DFT results

* Zr2Au3Al2 (C2/m): r2SCAN ρλ figure of merit along the worst transport axis 47.2 ×10⁻¹⁶ Ω m²